DFT results

Crystal; Symmetry; Case; Functional; Remark; Result
triclinic Ca3Fe2Mo2O12; P1; -; r2SCAN+U; -; heat of formation -2.4 eV/atom
Sc3Si5 on Si(001), with segregated Ir; -; -; r2SCAN with HSE06 band edges; this method failed its lab check; "Schottky barrier to the conduction band 0.12 eV; Schottky barrier to the valence band 0.99 eV"
tetragonal Hg2SSe; I-42d; -; r2SCAN; -; lowest Γ-point phonon frequency excluding acoustic modes (imaginary reported as negative) 14.75 1/cm
tetragonal Ba2Pd5Sb; I4mm; -; r2SCAN; -; "σ_abs/V for a small spherical nanoparticle in water at λ = 400–700 nm 19 μm²/μm³; σ_abs/V for a small spherical nanoparticle in water at λ = 700–1350 nm 5.2 μm²/μm³"
amorphous Ho0.7Tb0.3O1.5 on GaN; -; -; r2SCAN with hybrid band edges; "a learned potential made the glass; this method failed a lab check: barrier for electrons; 4f levels left out"; conduction band discontinuity (insulator relative to the semiconductor) 1.459 eV
Mg3SbO; Pm-3m; -; r2SCAN+rVV10; -; heat of formation -1.2 eV/atom
hexagonal Hg3S2Te; P6_3mc; -; PBEsol; -; lowest Γ-point phonon frequency excluding acoustic modes (imaginary reported as negative) 11.73 1/cm
tetragonal Ba3Lu2S6; I4/mmm; -; r2SCAN+D3(BJ); -; "lowest Γ-point phonon frequency excluding acoustic modes (imaginary reported as negative) 34.50 1/cm; average ε∞ 4.894; n_avg (long-wavelength limit, mean over directions) 2.212"
Sr6RhAu; C2/m; -; r2SCAN+rVV10; -; incompressibility 17 GPa
triclinic BaN4; P-1; -; r2SCAN; -; "R(450 nm) 31 %; R(550 nm) 54 %; R(633 nm) 54 %; R(650 nm) 53 %"
tetragonal Mg3TaIr4; P4/mmm; -; r2SCAN; -; theoretical band gap 0.0 eV
monoclinic AlNbO4; C2/m; interstitial Nb; DD-RSH-CAM; -; "E(+5/+4) - E_VBM 2.53 eV; E_CBM - E(+5/+4) 4.12 eV; E(+4/+3) - E_VBM 3.21 eV; E_CBM - E(+4/+3) 3.43 eV; E(+3/+2) - E_VBM 4.59 eV; E_CBM - E(+3/+2) 2.06 eV"